DFT results

Calculations on a random substitutional alloy of Mo1.25Ta3.75Si3 [I4/mcm] with r2SCAN meta-GGA yield an enthalpy of formation of -0.57 eV/atom. With BLYP, we obtain for V2Fe3Pt3 [Pmmm] (remark: doubtful: it includes the strain energy of another functional's geometry) an enthalpy of formation of -0.35 eV/atom. Calculations on Sc6Se2S3 [C2/m] with r2SCAN meta-GGA yield an enthalpy of formation of -1.80 eV/atom. With r2SCAN meta-GGA, we obtain for CuNiAsS2 [Cmc21] an enthalpy of formation of -0.35 eV/atom. Calculations on ordered Sr0.75Ca0.25Po [Cmmm] with r2SCAN+rVV10 yield an enthalpy of formation of -1.72 eV/atom. With r2SCAN meta-GGA, we obtain for ScSI [Pmmn] an enthalpy of formation of -1.88 eV/atom. Calculations on Ta3Co3Cu4 [P3m1] with r2SCAN meta-GGA yield an enthalpy of formation of 0.30 eV/atom. With r2SCAN meta-GGA, we obtain for Ti4WC4N [R-3m] an enthalpy of formation of -1.00 eV/atom.